Simulation summary

Mg8AuSn2 in Immm was studied in r2SCAN, where its ħω_p equals 4.24 eV, its RMS Fermi velocity equals 7.81 ×10⁵ m/s, its interconnect figure of merit ρλ equals 22.7 ×10⁻¹⁶ Ω m², its plasma frequency along the direction where it is lowest equals 3.77 eV, its maximum Drude plasma frequency equals 4.82 eV and its resistivity × MFP along the best axis equals 18.8 ×10⁻¹⁶ Ω m².
Within r2SCAN, LaAgTa₂O₇ in No. 119 is found to have a maximum Pockels coefficient r_max of 1.32 pm/V, a largest EO figure of merit n³r of 12.0 pm/V and a maximum electro-optic figure of merit n³r/ε (ε along the field) of 0.62 pm/V.
MoAlSb in I4mm was studied in r2SCAN, where its colour parameter L* equals 78, its color coordinate a* equals 0.00, its CIELAB b* (+ yellow, − blue) equals 2 and its C* value in CIELAB color space equals 2.
Within HSE06, La₄N₂TeSe₂ in No. 12 is found to have an electronic contribution to the dielectric constant of 6.34, a refr. index of 2.52, an optical anisotropy Δn of 0.125, a sub-bandgap reflectance of 0.186 and an α_e of 39.0 Å³ per formula unit.
Within r2SCAN, Sc5Ru4Zn in P4/mmm is found to have a DOS at E_F of 0.61 per eV per atom.
Within r2SCAN with spin–orbit coupling, electrons in Ba2ZrSnO6 in Fm-3m is found to have a (S²σ/τ)_max at T = 600 K subject to abs(S) ≥ 100 μV/K of 27 ×10¹⁰ W/(m K² s).
Within r2SCAN, VPdAu6 in P4/mmm is found to have an average QTAIM atomic volume of V of 10.7 Å3, an average QTAIM atomic volume of Pd of 15.8 Å3 and an average QTAIM atomic volume of Au of 18.2 Å3.
Within HSE06, DyYGeCl₂ in No. 156 (remark: 4f levels left out) is found to have a calculated smallest valence-to-conduction band separation at the same k-point of 0.94 eV.
Within r2SCAN+rVV10 with HSE06 band edges, Sn on In's site in InAlTe3 in Cc (in the growth that favours it most) is found to have a defect formation energy at mid-gap of 0.88 eV.
Within r2SCAN+rVV10, Y₅Pd₂Te₂ in No. 64 is found to have a reflectivity (450 nm) of 32 %, a reflectivity (550 nm) of 30 %, a reflectivity (633 nm) of 46 % and a reflectivity (650 nm) of 47 %.
Fe₂PaVO₈ in No. 119 was studied in r2SCAN+U, where its net magnetization equals 0.00 μB/atom.
(NO₂)₈(PBrF₅)(PF₆)₇ in No. 35 was studied in HSE06+D3, where its calculated E_gap equals 2.83 eV.
Within r2SCAN+rVV10, WMo3Te2Se6 in P-6m2 is found to have a Te 5p orbital occupancy per atom of 4.1, a mean energy of the filled tellurium 5p states measured from the valence band edge of -3.33 eV, a Se 4p orbital occupancy per atom of 4.2 and a mean energy of the filled selenium 4p states measured from the valence band edge of -3.82 eV.
C6H4Br2ClN in P21/c was studied in r2SCAN+rVV10, where its electron band mass equals 3.00 m₀.
Within r2SCAN with HSE06 band edges, interstitial O in KCa4(BO3)3 in Ama2 (remark: further charges may be stable) is found to have a (2-/0) CTL above the VBM of 2.42 eV and a (2-/0) CTL below the CBM of 4.07 eV.
Within r2SCAN+rVV10, In6IrSe2S in P1 is found to have an average QTAIM atomic volume of In of 24.6 Å3, an average QTAIM atomic volume of Ir of 27.3 Å3, an average QTAIM atomic volume of Se of 33.0 Å3 and an average QTAIM atomic volume of S of 28.2 Å3.